DFT results

crystal & symmetry & method & result \\
\hline
Ti2LiO4 & C2/m & r2SCAN+U & average net Bader charge per Li atom 0.90 e; average net Bader charge per Ti atom 2.20 e; average net Bader charge per O atom -1.33 e \\
Ti4CBi2 & I4/mmm & r²SCAN & average net Bader charge per Ti atom 1.24 e; average net Bader charge per C atom -2.23 e; average net Bader charge per Bi atom -1.36 e \\
AuTi6As2 & P-62m & r²SCAN & average net Bader charge per Ti atom 1.07 e; average net Bader charge per Au atom -2.50 e; average net Bader charge per As atom -1.96 e \\
Ga2Mg2Ca & I4/mmm & r²SCAN & average net Bader charge per Ca atom 1.39 e; average net Bader charge per Mg atom 1.38 e; average net Bader charge per Ga atom -2.08 e \\
Sn2Ni7Ca3 & R-3m & r²SCAN & average net Bader charge per Ca atom 1.31 e; average net Bader charge per Ni atom -0.56 e; average net Bader charge per Sn atom 0.00 e \\
Fe2GeO4 & I41/a & r2SCAN+U & average net Bader charge per Fe atom 1.48 e; average net Bader charge per Ge atom 2.42 e; average net Bader charge per O atom -1.35 e \\
TiAu3Zn5 & P63/mcm & r²SCAN & average net Bader charge per Ti atom 1.25 e; average net Bader charge per Au atom -1.03 e; average net Bader charge per Zn atom 0.37 e \\
PbLiKCl4 & P21/m & r2SCAN+rVV10 & average net Bader charge per K atom 0.87 e; average net Bader charge per Li atom 0.89 e; average net Bader charge per Pb atom 1.34 e; average net Bader charge per Cl atom -0.78 e \\
Zn2ScY2 & Immm & r²SCAN & average net Bader charge per Y atom 1.40 e; average net Bader charge per Sc atom 0.91 e; average net Bader charge per Zn atom -1.85 e \\
Tb2Co3Ga9 & Cmcm & r²SCAN & average net Bader charge per Tb atom 1.45 e; average net Bader charge per Co atom -0.55 e; average net Bader charge per Ga atom -0.14 e \\
Zn2Pt & Cmcm & r²SCAN & average net Bader charge per Pt atom -0.93 e; average net Bader charge per Zn atom 0.46 e \\
L12 Rh3Ta & Pm-3m & r²SCAN & average net Bader charge per Ta atom 1.59 e; average net Bader charge per Rh atom -0.53 e \\
ScTe2 & C2/m & r2SCAN+rVV10 & average net Bader charge per Sc atom 1.62 e; average net Bader charge per Te atom -0.81 e \\
InZnPtSc & F-43m & r²SCAN & average net Bader charge per Sc atom 1.56 e; average net Bader charge per Pt atom -1.69 e; average net Bader charge per Zn atom -0.18 e; average net Bader charge per In atom 0.31 e \\
InK3I4 & Cmmm & r2SCAN+rVV10 & average net Bader charge per K atom 0.83 e; average net Bader charge per In atom 0.64 e; average net Bader charge per I atom -0.78 e \\
ordered VSe0.5S1.5 & C2/m & r2SCAN+rVV10 & average net Bader charge per V atom 1.53 e; average net Bader charge per Se atom -0.61 e; average net Bader charge per S atom -0.82 e \\
Ir3Mg2P & R-3m & r²SCAN & average net Bader charge per Mg atom 1.64 e; average net Bader charge per Ir atom -1.06 e; average net Bader charge per P atom -0.10 e \\
AgCu3 & C2/m & r²SCAN & average net Bader charge per Cu atom 0.04 e; average net Bader charge per Ag atom -0.13 e \\
AgMgPdF6 & C2/c & r²SCAN & average net Bader charge per Ag atom 0.93 e; average net Bader charge per Mg atom 1.79 e; average net Bader charge per Pd atom 1.55 e; average net Bader charge per F atom -0.71 e \\
SnPtCa2O6 & P21/c & r²SCAN & average net Bader charge per Ca atom 1.60 e; average net Bader charge per Pt atom 1.62 e; average net Bader charge per Sn atom 2.55 e; average net Bader charge per O atom -1.23 e \\
MoInRb2F6 & Fm-3m & r2SCAN+U & average net Bader charge per Rb atom 0.91 e; average net Bader charge per In atom 1.00 e; average net Bader charge per Mo atom 2.12 e; average net Bader charge per F atom -0.82 e \\
Na2SrV3O9 & P21/c & r2SCAN+U & average net Bader charge per Na atom 0.90 e; average net Bader charge per Sr atom 1.65 e; average net Bader charge per V atom 2.23 e; average net Bader charge per O atom -1.13 e \\
Pu2AgRb3Se6 & C2/m & r2SCAN+rVV10 & average net Bader charge per Rb atom 0.78 e; average net Bader charge per Ag atom 0.44 e; average net Bader charge per Pu atom 1.85 e; average net Bader charge per Se atom -1.08 e \\
K2GeCl4F2 & C2/m & r²SCAN & average net Bader charge per K atom 0.89 e; average net Bader charge per Ge atom 2.28 e; average net Bader charge per Cl atom -0.64 e; average net Bader charge per F atom -0.75 e \\
Al2Y5Sb & I4/mcm & r²SCAN & average net Bader charge per Y atom 1.29 e; average net Bader charge per Al atom -2.03 e; average net Bader charge per Sb atom -2.20 e \\
Ag5Ba & P6/mmm & r²SCAN & average net Bader charge per Ba atom 1.30 e; average net Bader charge per Ag atom -0.26 e \\
MnAlCm3S7 & P63 & r²SCAN & average net Bader charge per Mn atom 1.21 e; average net Bader charge per Al atom 2.35 e; average Bader charge of Cm 1.89 e; average net Bader charge per S atom -1.32 e \\
V5CaO7 & P21/m & r2SCAN+U & average net Bader charge per Ca atom 1.57 e; average net Bader charge per V atom 1.66 e; average net Bader charge per O atom -1.41 e \\
Zn2PtY & Cmcm & r²SCAN & average net Bader charge per Y atom 1.73 e; average net Bader charge per Pt atom -1.58 e; average net Bader charge per Zn atom -0.07 e \\
IrGaBaO6 & P312 & r²SCAN & average net Bader charge per Ba atom 1.71 e; average net Bader charge per Ga atom 1.99 e; average net Bader charge per Ir atom 2.42 e; average net Bader charge per O atom -1.02 e \\
Sn2PtCa & P21/m & r²SCAN & average net Bader charge per Ca atom 1.44 e; average net Bader charge per Pt atom -1.54 e; average net Bader charge per Sn atom 0.05 e \\
ordered Hg0.5Cd0.5S & R3m & r2SCAN+rVV10 & average net Bader charge per Hg atom 0.59 e; average net Bader charge per Cd atom 0.93 e; average net Bader charge per S atom -0.76 e \\